Computed values

AgRhS2 (P21/m, #11), p-type transport
functional: r²SCAN+SOC
remark: The undoped crystal's own electrons and holes change the coefficient by 10 μV/K or more up to 10¹⁸ per cm³ at 600 K and up to 10¹⁹ at 900 K, and the second set's often at heavier doping and lower temperature too. Those values, of which some even have their sign reversed, hang on the gap, and on giving electrons and holes the same relaxation time. r2SCAN usually makes a gap too narrow. HSE06 gives these bands a gap of 1.62 eV
max. power factor/τ (T = 300 K): 24 ×10¹⁰ W/(m K² s)
max. power factor/τ (T = 600 K): 52 ×10¹⁰ W/(m K² s)
max. power factor/τ (T = 900 K): 71 ×10¹⁰ W/(m K² s)

SrRu(BO3)2 (R-3, #148)
functional: HSE06
computed band gap E_g: 2.08 eV

NaUCl6 (R3, #146)
functional: r²SCAN+rVV10
interlayer sliding barrier: 1.27 meV/Å²
energy barrier for interlayer sliding at the more resistant gap if two exist: 1.27 meV/Å²

InNbO4 (C2/m)
functional: r2SCAN
highest infrared-active longitudinal optical mode frequency: 990 cm-1

AuPd2SnBi (P3m1, #156)
functional: r²SCAN+rVV10
cell volume per atom: 22.7 Å³ per atom

Sr2Cu3AgAs4 (P-4m2, #115)
functional: r2SCAN
Sr 4d projected DOS at the Fermi level (states/eV per Sr atom): 0.17
Cu 3d projected DOS at the Fermi level (states/eV per Cu atom): 0.23
Ag 4d projected DOS at the Fermi level (states/eV per Ag atom): 0.14
As 4s projected DOS at the Fermi level (states/eV per As atom): 0.026
As 4p projected DOS at the Fermi level (states/eV per As atom): 0.56

magnesium oxide (Ibam, #72)
functional: r2SCAN
formation energy per atom: -2.87 eV per atom
measured: MgO (cubic, Fm-3m): formation enthalpy = -601 kJ/mol

MnWF6 (R-3, #148)
functional: HSE06
cell volume per atom: 16.0 Å³ per atom